r²SCAN+rVV10 run on Ac2NpN2Te2 [C2/m] finished: magnetic moment = 0.0 μ_B/atom
r²SCAN+rVV10 run on trigonal Br2 Mg1 [#164] finished: vibrational Helmholtz energy A_vib at 50 K = 27 meV/atom, vibrational Helmholtz energy A_vib at 100 K = 22 meV/atom, vibrational Helmholtz energy A_vib at 200 K = 0.0 meV/atom, vibrational Helmholtz energy A_vib at 298 K = -34 meV/atom, vibrational Helmholtz energy A_vib at 600 K = -180 meV/atom, vibrational Helmholtz energy A_vib at 1000 K = -433 meV/atom
r²SCAN+rVV10 run on monoclinic Mg(ClO3)2·2H2O [#14] finished: average vibrational frequency of the magnesium atoms = 315 cm-1, average vibrational frequency of the hydrogen atoms = 1670 cm-1, average vibrational frequency of the chlorine atoms = 494 cm-1, average vibrational frequency of the oxygen atoms = 432 cm-1
r2SCAN run on V5RhGa2 [P-4m2] finished: elastic constant C11 = 354 GPa, elastic constant C12 = 121 GPa, elastic constant C13 = 110 GPa, elastic constant C33 = 403 GPa, elastic constant C44 = 85.0 GPa, elastic constant C66 = 94.3 GPa
r²SCAN and r²SCAN+rVV10 run on orthorhombic ordered Ba2Ge0.5Si0.5S4 [#26] (remark: signs depend on the cell's orientation) finished: Pockels coefficient r42 = -0.74 pm/V, Pockels coefficient r51 = 0.49 pm/V, Pockels coefficient r23 = -0.33 pm/V, Pockels coefficient r13 = -0.25 pm/V, Pockels coefficient r33 = 0.13 pm/V
r2SCAN run on tetragonal Pt2 Si2 Tb1 [#139] finished: formation energy from the elements = -1.1 eV atom⁻¹
r2SCAN run on delafossite LaCuO2 [#166] finished: average La Bader charge = 2.14 e, average Cu Bader charge = 0.51 e, average O Bader charge = -1.33 e
r²SCAN+rVV10 run on Rb2NpS2Cl2 [I4/mmm] finished: electric field gradient Vzz at Rb = -2.28 ×10²¹ V/m², η of the EFG at Rb = 0.02, magnitude of the Rb quadrupole coupling constant = 7.35 MHz, maximum rubidium nuclear quadrupole resonance (NQR) frequency = 3.68 MHz, electric field gradient Vzz at S = -1.82 ×10²¹ V/m², η of the EFG at S = 0.03
r²SCAN with HSE06 band edges run on crystalline Cu on top of a-HfSiO4, with 7 O/nm² at the interface (remark: a learned potential made the glass; doubtful) finished: Schottky barrier height for holes = 2.79 eV
CAM-B3LYP run on rock salt LiBr, on the r2SCAN structure finished: calculated E_gap = 9.2 eV [observed: band gap = 7.6 eV (rock salt, mostly low-temperature values)]
r²SCAN+rVV10 run on monoclinic Cu1 O3 Se1 [#14] finished: average vibrational frequency of the copper atoms = 203 cm-1, average vibrational frequency of the selenium atoms = 257 cm-1, average vibrational frequency of the oxygen atoms = 439 cm-1
r2SCAN run on tetragonal Ca2 In1 La1 [#123] (remark: metallic, and in good metals electrons carry most of the heat) finished: bulk-to-shear modulus ratio = 1.32, longitudinal acoustic velocity = 3.89 km/s, transverse elastic wave velocity vt = 2.39 km/s, average elastic wave velocity vm = 2.64 km/s, Debye temperature TD = 244 K, κ_min = 0.47 W/(m·K)
r²SCAN+U run on FeIn(BO3)2 [R-3], (10-14) surface, ending in O over O and FeInB2O2 finished: Fe magnetic moment (topmost sites, within atomic spheres) = 3.90 Bohr magnetons
r2SCAN run on Mg2SnN [P63/mmc] (remark: metallic, and in good metals electrons carry most of the heat) finished: bulk-to-shear modulus ratio = 2.64, longitudinal acoustic velocity = 4.97 km/s, transverse elastic wave velocity vt = 2.49 km/s, average elastic wave velocity vm = 2.80 km/s, Debye temperature TD = 324 K, κ_min = 0.84 W/(m·K)
r²SCAN+U run on monoclinic Ni1 O6 P2 [#15] finished: electron density-of-states effective mass = 25 m_e, Nc at 300 K = 3.1e+21 per cm³, ΔE to next CB (same spin) = 0.00 eV, hole mass = 4.5 m_e, hole DOS mass mdh = 4.0 m_e, Nv at 300 K = 2e+20 per cm³
r2SCAN run on tetragonal Ga1 Hf1 Ni12 Zn2 [#123] finished: DOS at EF with SOC = 0.57 per eV per atom
r2SCAN run on tetragonal P1 S4 Y1 [#142] finished: electronic part of the relative permittivity (εel) = 5.47, ionic part of the relative permittivity = 5.33, index of refraction (n) = 2.34, birefringence magnitude = 0.086, reflectivity below the band gap = 0.161, αel = 19.7 Å³ per formula unit
r2SCAN run on La2Pd6BAs [R-3m] finished: magnitude of the B quadrupole coupling constant = 0.050 MHz, maximum boron nuclear quadrupole resonance (NQR) frequency = 0.025 MHz, electric field gradient Vzz at As = 1.75 ×10²¹ V/m², η of the EFG at As = 0.00, magnitude of the As quadrupole coupling constant = 13.1 MHz, maximum arsenic nuclear quadrupole resonance (NQR) frequency = 6.57 MHz
r2SCAN run on monoclinic Ag2 Ge1 Mn2 S6 [#12] finished: root-mean-square displacement of silver atoms along a at 298 K = 0.199 Å, root-mean-square displacement of silver atoms along b at 298 K = 0.242 Å, rms displacement of Ag along c at 298 K = 0.115 Å, root-mean-square displacement of manganese atoms along a at 298 K = 0.108 Å, root-mean-square displacement of manganese atoms along b at 298 K = 0.085 Å, rms displacement of Mn along c at 298 K = 0.123 Å
r²SCAN with HSE06 band edges run on trigonal Ba1 Mg1 O8 Si2 Sr2 [#164], Sr vacancy defect, in the growth that favours it most (remark: further charges may be stable) finished: defect formation energy ΔHD,q (q = -1, EF = EV) = 4.23 eV, defect formation energy ΔHD,q (q = -2, EF = EV) = 5.91 eV
r2SCAN run on Sr2Rh4Sn3As [P-4m2] finished: real part of the dielectric constant at a wavelength of 633 nm = -5.8, ε2 at 633 nm = 12
r2SCAN run on Nb2WMo6 [C2/m] finished: number of electrons in occupied 4d states per Nb atom = 4.2, band center ε_4d − EF of occupied Nb states = -2.50 eV, number of electrons in occupied 5d states per W atom = 4.8, band center ε_5d − EF of occupied W states = -2.70 eV, number of electrons in occupied 4d states per Mo atom = 5.2, band center ε_4d − EF of occupied Mo states = -2.66 eV
r2SCAN run on EuAsO2Br [P21/m] finished: magnetic moment = 1.4 μ_B/atom
r2SCAN run on tetragonal Ca1 Ga1 Si1 Zn2 [#119] finished: electric field gradient Vzz at Si = -3.36 ×10²¹ V/m², η of the EFG at Si = 0.00
r²SCAN+SOC run on monoclinic Cu1 O3 S1 [#12] finished: orbital magnetic moment of copper with spins along [0.87 0 1] = 0.022 Bohr magnetons, Cu orbital magnetic moment (spin quantization axis along b) = 0.029 Bohr magnetons
PET-OMat-S (machine-learned potential) run on hexagonal Al1 In1 S3 [#194], neutral native In interstitial, 30-atom cell, from the pure elements finished: formation enthalpy = 1.7 eV
r²SCAN+U run on Li4CrGeO6 [C2] finished: m*h (∥ [101]) = 2.4 m_e, effective hole mass parallel to b = 3.5 m_e, m*h (∥ [10−1]) = 5.6 m_e
r2SCAN run on tetragonal As1 Ir1 Pd1 [#129] finished: electric field gradient Vzz at As = -9.80 ×10²¹ V/m², η of the EFG at As = 0.00, magnitude of the As quadrupole coupling constant = 73.7 MHz, maximum arsenic nuclear quadrupole resonance (NQR) frequency = 36.9 MHz
r2SCAN run on monoclinic Cd2 Cs2 Sn1 Te4 [#12] finished: formation energy from the elements = -0.8 eV atom⁻¹
r2SCAN run on Sr2MnAlS5 [P1] finished: elastic constant C45 = 0.0 GPa, elastic constant C46 = 2.7 GPa, elastic constant C56 = 0.0 GPa
r²SCAN+U+rVV10 run on KAgFeCl5 [C2/c] finished: number of electrons in occupied 3p states per Cl atom = 5.6, band center ε_3p − E_VBM of occupied Cl states = -3.14 eV
r2SCAN run on rhombohedral ordered Mg0.2Cd0.8S [#160] (remark: signs depend on the cell's orientation) finished: d33 (SHG) = -11.9 pm/V, d22 (SHG) = 9.41 pm/V, d31 (SHG) = 6.17 pm/V